Computed values

r2SCAN+rVV10 run on C6H14CuN8O10 (#2) finished: conventional cell volume = 703.6 Å³, number of formula units Z = 2
DFT (PBE) run on ScMn6Ge6 (P6/mmm) finished: volume of the conventional unit cell (Z = 1) = 184.5 Å³
DFT (r2SCAN) run on HfSn3Zr4P2 (Fmmm) finished: cell volume (40 atoms) = 975.9 Å³
DFT (r2SCAN) run on BaP4S (#11) finished: conventional cell volume (Z = 2) = 298.4 Å³
DFT (r2SCAN) run on MnZnSi (#129) (remark: not the ground state) finished: volume of the conventional unit cell (Z = 2) = 82.61 Å³, volume per atom = 13.77 Å³
PET-OMAD-S (machine-learned potential) run on Rb2CuP (Cmcm) finished: volume of the conventional unit cell (Z = 4) = 452.1 Å³
SevenNet-0+D3(BJ) (machine-learned potential) run on Mg2ZrTi3O10 (#8) finished: conventional cell volume = 384.8 Å³, number of atoms in the cell = 32, volume per atom = 12.02 Å³
SevenNet-l3i5 (machine-learned potential) run on ZnSe (Fm-3m) finished: cell volume V = 155.3 Å³, number of atoms in the cell = 8
PET-OMat-S+D3(BJ) (machine-learned potential) run on ZnN2O6 (#205) finished: unit-cell volume = 431.7 Å³, number of atoms in the cell = 36
r2SCAN+D3(BJ) run on Cd5BeS3Se3 (P3m1) finished: unit-cell volume (Z = 1) = 298.6 Å³
BEEF-vdW run on InSb-I finished: conventional cell volume (8 atoms) = 300.2 Å³
OFR2 run on SrPd2As4 (I4/mmm) finished: cell volume V = 319.9 Å³, number of formula units Z = 2, volume per atom = 22.85 Å³